DFT results

NbTaHf [P3m1] | r2SCAN | unit cell volume: 57.92 Å³ | number of formula units Z: 1 | volume per atom: 19.31 Å³
K2GeBr4Cl2 [I4/mmm] | r2SCAN+rVV10 | cell volume V (Z = 2): 510.7 Å³
Sc3BO6 [Pnma] | HSE06+D3 | unit cell volume: 423.2 Å³ | number of formula units Z: 4 | volume per atom: 10.58 Å³
Zn2Hg2TeSe3 [Fmm2] | PBE | unit-cell volume: 910.3 Å³ | number of atoms in the cell: 32
SnPb2O4 [Pbam] | r2SCAN+rVV10 | volume of the unit cell: 479.6 Å³ | number of formula units Z: 4 | volume per atom: 17.13 Å³
YClBr2 [C2/m] | LDA | volume of the conventional unit cell: 500.7 Å³ | number of formula units Z: 4
Rh2Si2Se [P21/c] | r2SCAN+rVV10 | unit cell volume: 339.2 Å³ | number of formula units Z: 4
Bi3AuCu2Ca6 [Immm] | HISS | unit cell volume: 658.2 Å³ | number of atoms in the cell: 24
AlPtCu4 [F-43m] | PET-OMAD-S (machine-learned potential) | cell volume V (Z = 4): 299.0 Å³
Ti2CsOTe2 [P4/mmm] | r2SCAN+rVV10 | volume of the conventional unit cell (6 atoms): 150.9 Å³ | volume per atom: 25.15 Å³
Ir3VB4 [P63/m] | PBE | unit-cell volume: 168.0 Å³ | number of atoms in the cell: 16 | volume per atom: 10.50 Å³
TaZrSi2 [Pmmm] | PBE | unit cell volume: 67.85 Å³ | number of formula units Z: 1 | volume per atom: 16.96 Å³
Ta2MgSe6 [Imm2] | WC | cell volume V (Z = 2): 441.4 Å³ | volume per atom: 24.52 Å³
KTlO2 [R-3m] | r2SCAN | unit cell volume (hexagonal axes): 188.5 Å³ | number of formula units Z: 3
BaLuPt2 [P21/m] | r2SCAN | unit-cell volume: 199.0 Å³ | number of atoms in the cell: 8
Pb2Si4C3Ge3 [P3m1] | r2SCAN | unit cell volume (Z = 1): 223.3 Å³